cubic MoBe22 in #227 was studied in DFT (r2SCAN), where its energy above the convex hull equals 21 meV atom⁻¹, its energy of cohesion equals 3.93 eV atom⁻¹, its DOS at EF equals 0.15 per eV per atom, its Sommerfeld parameter γ from the bare DOS at EF equals 8.3 mJ/(mol K²) and its density equals 2.53 g cm⁻³. As measured, MoBe22 (Fd-3m) has a density of 2.485 g/cm³ (X-ray density).

Within DFT (r2SCAN), Nb2CrRh9 in P4/mmm is found to have an energy above the convex hull of 24 meV atom⁻¹, an energy of cohesion of 5.86 eV atom⁻¹, a DOS at EF of 0.69 per eV per atom, a Sommerfeld parameter γ from the bare DOS at EF of 19.4 mJ/(mol K²) and a density of 11.37 g cm⁻³.

monoclinic Y6BiP3Se2 in #12 was studied in DFT (r2SCAN), where its energy above the convex hull equals 35 meV atom⁻¹, its energy of cohesion equals 5.36 eV atom⁻¹, its DOS at EF equals 0.32 per eV per atom, its Sommerfeld parameter γ from the bare DOS at EF equals 9.0 mJ/(mol K²), its density equals 5.58 g cm⁻³ and its ΔEf with SOC equals -1.838 eV atom⁻¹.

orthorhombic Mo2FePt in #47 was studied in DFT (r2SCAN), where its energy above the convex hull equals 140 meV atom⁻¹, its energy of cohesion equals 5.45 eV atom⁻¹, its DOS at EF equals 0.73 per eV per atom, its Sommerfeld parameter γ from the bare DOS at EF equals 6.84 mJ/(mol K²), its density equals 12.74 g cm⁻³ and its ΔEf with SOC equals -0.046 eV atom⁻¹.

Within r2SCAN+rVV10, orthorhombic Ba3Bi4 in #63 is found to have an energy above the convex hull of 14 meV atom⁻¹, an energy of cohesion of 3.39 eV atom⁻¹, a DOS at EF of 0.22 per eV per atom, a Sommerfeld parameter γ from the bare DOS at EF of 3.57 mJ/(mol K²), a density of 7.54 g cm⁻³ and a ΔEf with SOC of -0.985 eV atom⁻¹.

SrRhCuZn in R3m was studied in DFT (r2SCAN), where its energy above the convex hull equals 12 meV atom⁻¹, its energy of cohesion equals 3.46 eV atom⁻¹, its DOS at EF equals 0.37 per eV per atom, its Sommerfeld parameter γ from the bare DOS at EF equals 3.52 mJ/(mol K²) and its density equals 6.32 g cm⁻³.

Within DFT (r2SCAN), SrNiAl4 in Cmcm is found to have an energy above the convex hull of 76 meV atom⁻¹, an energy of cohesion of 3.83 eV atom⁻¹, a DOS at EF of 0.31 per eV per atom, a Sommerfeld parameter γ from the bare DOS at EF of 4.44 mJ/(mol K²) and a density of 3.78 g cm⁻³.

Within DFT (r2SCAN), hexagonal Ti6AuAs2 in #189 is found to have an energy above the convex hull of 74 meV atom⁻¹, an energy of cohesion of 4.83 eV atom⁻¹, a DOS at EF of 0.64 per eV per atom, a Sommerfeld parameter γ from the bare DOS at EF of 13.59 mJ/(mol K²), a density of 7.07 g cm⁻³ and a ΔEf with SOC of -0.709 eV atom⁻¹.